We ran DFT (PBEsol) on La2RuIrB2 (space group P21, monoclinic) and found that its conventional cell volume (12 atoms) is 222.8 Å³.
We ran DFT (PBEsol) on wurtzite gallium(III) nitride (space group P63mc, hexagonal) and found that its conventional cell volume is 45.44 Å³ and its number of atoms in the cell is 4.
When B1 rubidium fluoride is calculated with SevenNet-0+D3(BJ) (machine-learned potential), the conventional cell volume is 181.3 Å³ and the number of formula units Z is 4.
When Ti2Al2N (space group R-3m, rhombohedral) is calculated with PET-OMat-S (machine-learned potential), the conventional cell volume (hexagonal axes) is 217.4 Å³, the number of atoms in the cell is 15 and the volume per atom is 14.49 Å³.
We ran DFT (r2SCAN) on Nb5GaSb2 (space group I4/mcm, tetragonal) and found that its conventional cell volume (32 atoms) is 584.3 Å³.
When ordered In0.125Ga0.625Al0.25Te (space group P3m1, trigonal) is calculated with PBE+D3(BJ), the conventional cell volume (16 atoms) is 490.6 Å³ and the volume per atom is 30.66 Å³.
We ran r²SCAN+rVV10 on palladium monotelluride (PdTe) (space group R-3m, rhombohedral) and found that its conventional cell volume (hexagonal axes, Z = 6) is 271.7 Å³.
When Ag2Sb2O7 (space group Fd-3m) is calculated with DFT (r2SCAN), the conventional cell volume (88 atoms) is 1087 Å³.
We ran hybrid DFT (HSE06) on Ba4Zn (space group I4/m, tetragonal) and found that its conventional cell volume (10 atoms) is 524.9 Å³.
When Ba3Zn2Si2 (space group C2/m) is calculated with DFT (r2SCAN), the conventional cell volume (14 atoms) is 427.8 Å³.
When bismuth oxysulfide (Bi2O2S) (space group I4/mmm, tetragonal) is calculated with DFT (PBEsol), the conventional cell volume is 173.7 Å³ and the number of formula units Z is 2.
We ran r²SCAN+rVV10 on Hf5Sn2 (space group Cmcm, orthorhombic) and found that its conventional cell volume is 619.9 Å³ and its number of formula units Z is 4.